Rb2Li2SrF7 in C2/m was studied in r2SCAN meta-GGA, where its distance to the valence top of the other spin equals 0.06 eV.

Within r2SCAN meta-GGA, YbSiF₇ in P2₁ is found to have a distance to the valence top of the other spin of 0.90 eV.